DFT results

DFT-PBEsol predicts that ScHfN2 [R-3m, No. 166] has a resistivity times mean free path, ρλ (mean over directions) of 10.27 10⁻¹⁶ Ω m², a resistivity times mean free path, ρλ (in the basal plane) of 10.35 10⁻¹⁶ Ω m², a resistivity times mean free path, ρλ (along c) of 10.11 10⁻¹⁶ Ω m², a Poisson's ratio (Hill average) of 0.199, a longitudinal speed of sound in a polycrystal of 7.277 km/s and a transverse speed of sound in a polycrystal of 4.463 km/s.
DFT-PBEsol predicts that AgCu [R-3m, No. 166] has a resistivity times mean free path, ρλ (mean over directions) of 7.644 10⁻¹⁶ Ω m², a resistivity times mean free path, ρλ (in the basal plane) of 7.527 10⁻¹⁶ Ω m², a resistivity times mean free path, ρλ (along c) of 7.888 10⁻¹⁶ Ω m², a Poisson's ratio (Hill average) of 0.357, a longitudinal speed of sound in a polycrystal of 4.419 km/s and a transverse speed of sound in a polycrystal of 2.081 km/s.